With r²SCAN+U, we obtain for GeMoO5 (space group P4/n, no. 85) a shear modulus of 39 GPa and a Young's modulus of 89 GPa.
Calculations on SiS2 (space group Pna21) (no spin) with r²SCAN+rVV10 yield a density of 2.38 g/cm³ and a cohesive energy of 4.38 eV/atom. Experiment gives SiS2 (Ibam) a cohesive energy of 4.21 eV per atom (heats of formation). Experiment gives SiS2 (orthorhombic, Ibam) a density of 2.02 g/cm³.
Calculations on AmVSiO5 (space group P-1) with r²SCAN+U yield a sizes of spin moments (with spin-orbit coupling, Am) of 5.21 μB and a sizes of spin moments (with spin-orbit coupling, V) of 1.43 μB.
Calculations on lithium iridate (space group C2/c, no. 15) (spin polarisation off) with DFT (r2SCAN) yield a density of 7.95 g/cm³ and a cohesive energy of 4.69 eV/atom.
With r²SCAN+rVV10, we obtain for CsCaDyCl6 (space group P312) (remark: 4f levels left out) an energy above hull of 41 meV/atom and a density of 2.88 g/cm³.
Calculations on KIn(BF4)2 (space group P-3, no. 147) with r²SCAN shifted to the HSE06 gap yield a refractive index at long wavelengths of 1.43, an electronic permittivity of 2.05, a refractive index at 589 nm of 1.45, a birefringence at long wavelengths of 0.002, a birefringence at 589 nm of 0.002 and a Abbe number of 37.
Calculations on Y3ZrN4 (space group Cmmm, no. 65) with DFT (r2SCAN) yield a magnetic moment of 0.00 μB per atom.
Calculations on ordered CdSnSe0.5Te1.5 (space group R3m, no. 160) with DFT (r2SCAN) yield a bulk modulus of 51 GPa.